{"compound": "InAlO3", "space_group": "C2/m", "method": "r2SCAN", "volume of the unit cell [Å³]": 235.6, "number of formula units Z": 4, "volume per atom [Å³]": 11.78}
{"compound": "Pt₂Nb", "space_group": "Immm, No. 71", "method": "PET-OMAD-S (machine-learned potential)", "volume of the unit cell [Å³]": 93.21, "number of formula units Z": 2}
{"compound": "In₅AgS₈", "space_group": "R3̄m, No. 166", "method": "r2SCAN+rVV10", "volume of the unit cell (hexagonal axes, 42 atoms) [Å³]": 955.9, "volume per atom [Å³]": 22.76}
{"compound": "ScGaN2", "space_group": "R-3m", "method": "r2SCAN", "volume of the unit cell (hexagonal axes) [Å³]": 124.7, "number of atoms in the cell": 12, "volume per atom [Å³]": 10.39}